First-principles data

formula	space group	case	method	remark	result
orthorhombic Ba3O7Ti2(110)	Fmm2, No. 42	top layer half a layer of O, then BaO, half a layer of O and Ti	r2SCAN	-	E_surf 1.04 J m-2
monoclinic Al11MgRu	C2/m, No. 12	-	r2SCAN	-	main component Vzz of the EFG tensor at Mg -0.61 ×10²¹ V/m²; EFG asymmetry (Mg) 0.45; Mg quadrupolar coupling constant CQ (absolute value) 2.94 MHz; highest zero-field quadrupole resonance frequency of the Mg nuclei 0.852 MHz; main component Vzz of the EFG tensor at Ru 0.96 ×10²¹ V/m²; EFG asymmetry (Ru) 0.34
monoclinic O9Ta2Te2	P21/c, No. 14	Ta_i defect, in the growth limit that most favours this defect	r2SCAN with HSE06 band edges	-	formation energy in the +5 charge state with the Fermi level at the valence band maximum -8.83 eV; formation energy in the 0 charge state with the Fermi level at the valence band maximum 6.02 eV; formation energy in the -1 charge state with the Fermi level at the valence band maximum 9.38 eV
tetragonal iron(II) disulfide	I-42d, No. 122	double counting: fixed, bands: r2scan, kelvin: 600	r2SCAN+DMFT at 600 K with a fixed double counting	-	minimum of the magnetic-ion character at the VBM and at the CBM (DMFT, 0 if gapless or if the gap is set by a wide band) 0.00 %
orthorhombic AlLu3O6	Cmc21, No. 36	Vac_O defect, 8b position, fractional coordinates 0.16, 0.02, 0.27, optimal growth conditions for forming the defect	r2SCAN with HSE06 band edges	further charges may be stable	energy of defect formation with the Fermi level at the gap centre -0.23 eV
Cu2InBSe4	I-4	In on Cu's site, site 2c at 0 0.5 0.25, in the growth that favours it most	r2SCAN with HSE06 band edges	-	formation energy in the +2 charge state with the Fermi level at the valence band maximum 0.50 eV; formation energy in the +1 charge state with the Fermi level at the valence band maximum 1.50 eV; formation energy in the 0 charge state with the Fermi level at the valence band maximum 2.52 eV; formation energy in the -1 charge state with the Fermi level at the valence band maximum 4.42 eV; formation energy in the -2 charge state with the Fermi level at the valence band maximum 6.08 eV
rhombohedral BrF2Rb	R-3m, No. 166	constrained to the CsBrF2 lattice	PBEsol	doubtful	directionally averaged hole effective mass (harmonic mean) 3.845 m_e
CuIrSiS4	Imma	(101) surface, ending in half a plane of Si over Cu, from the bulk band edges	r2SCAN	-	surface ionisation energy 5.55 eV
monoclinic NNiSe	P21/c, No. 14	-	r2SCAN+rVV10	-	bare conduction-electron plasma energy Ep 2.13 eV; minimum Drude plasma frequency over polarization directions 0.16 eV; lowest-energy plasmon 3.91 eV; energy width of the transparent range above the plasmon 0.00 eV; solar absorptivity of the opaque material 54 %; luminous transmittance of a 10 nm thick film 44 %
cubic perovskite BaMoO3	-	Na_Ba defect, with 7.14% sodium	r2SCAN+SOC	-	electronic DOS in a window of about ±0.4 eV centered on the Fermi energy 0.393 states/eV per atom
orthorhombic PdSSn	Pca21, No. 29	conduction electrons	r2SCAN + spin-orbit coupling	The undoped crystal's own electrons and holes change the coefficient by 10 μV/K or more up to 10¹⁸ per cm³ at 300 K, up to 10¹⁹ at 600 K and up to 10²⁰ at 900 K, and the second set's often at heavier doping and lower temperature too. Those values hang on the gap, and on giving electrons and holes the same relaxation time. r2SCAN usually makes a gap too narrow. HSE06 gives these bands a gap of 0.33 eV	Seebeck coefficient S at T = 600 K and doping concentration 1e+18 cm⁻³ -90 μV/K; Seebeck coefficient S at T = 600 K and doping concentration 1e+19 cm⁻³ -153 μV/K; Seebeck coefficient S at T = 600 K and doping concentration 1e+20 cm⁻³ -181 μV/K; Seebeck coefficient S at T = 600 K and doping concentration 1e+21 cm⁻³ -72 μV/K
orthorhombic Cd3Tm	Cmcm, No. 63	-	r2SCAN	-	Bader volume averaged over Tm sites 17.8 Å³; Bader volume averaged over Cd sites 24.3 Å³
NbNi2Si2	I4/mmm	(116) surface, no spin	r2SCAN	-	E_surf 2.04 J m-2
cubic sodium arsenide	Fm-3m, No. 225	-	r2SCAN + spin-orbit coupling	-	spin-orbit split-off energy 0.23 eV; energy separation of the spin-split valence bands 0.00 meV; valence-band spin-splitting strength αv 0.00 eV Å; SOC-induced conduction-band spin splitting 0.00 meV; coefficient α of the linear-in-k spin splitting in the conduction band 0.00 eV Å
monoclinic DyLi2Se4Tm	P2/m, No. 10	-	r2SCAN	-	atomic volume 22.8 Å3/atom
ScNbSnC	P-6m2	-	r2SCAN	-	main component Vzz of the EFG tensor at Sc 1.45 ×10²¹ V/m²; EFG asymmetry (Sc) 0.00; Sc quadrupolar coupling constant CQ (absolute value) 7.73 MHz; highest zero-field quadrupole resonance frequency of the Sc nuclei 1.66 MHz; main component Vzz of the EFG tensor at Nb 2.57 ×10²¹ V/m²; EFG asymmetry (Nb) 0.00
monoclinic BiCe2S6Tl3	C2/m, No. 12	-	r2SCAN+rVV10	-	max. atomic-sphere spin moment ms 1.00 μ_B
CuFeO3	R-3	-	r2SCAN+U shifted to the HSE06 gap	-	computed energy difference ΔE (absorption onset minus band gap) 0.09 eV; E_onset (direct absorption, α = 10/μm) 1.89 eV; direct optical absorption coefficient α at λ = 589 nm 27 per μm; maximum theoretical PV efficiency for a 0.5-micrometer-thick absorber (direct absorption only) 25.1 %
a-Si0.89Al0.11OxNy (N/(N+O) = 0.56)	-	-	r2SCAN+rVV10	a learned potential made the glass	harmonic vibrational heat capacity per unit mass at 500 K 0.965 kJ/(kg K); harmonic vibrational heat capacity per unit mass at 600 K 1.03 kJ/(kg K)
triclinic AgInS5Zn3	P1, No. 1	-	r2SCAN	signs depend on the cell's orientation	piezoelectric charge constant (d31) 0.3 pC/N; piezoelectric charge constant (d32) -0.2 pC/N; piezoelectric charge constant (d33) -0.1 pC/N; piezoelectric charge constant (d34) 0.2 pC/N; piezoelectric charge constant (d35) -6.3 pC/N; piezoelectric charge constant (d36) -0.1 pC/N
K2CdNiF6	Fm-3m	-	r2SCAN+U	-	separation of the two highest valence bands in the VBM spin channel 0.35 eV
cubic CoMnTi2	Fm-3m, No. 225	-	r2SCAN	-	modulus of rigidity (G) 97.6 GPa; Young's modulus E 249 GPa; Poisson's ratio σ 0.28; calculated density 6.75 g/cm3; hydrostatic bulk modulus 186 GPa; universal anisotropy index A^U 0.32
LaCu2GaSn	P4/nmm	-	r2SCAN	-	width of the photon-energy range with hyperbolic dispersion 0.00 eV; mean imaginary dielectric constant ε₂ due to interband transitions at wavelengths of 800 to 2500 nm 26
monoclinic Au4Sn	C2/m, No. 12	-	r2SCAN	-	mean imaginary dielectric constant ε₂ due to interband transitions at wavelengths of 800 to 2500 nm 54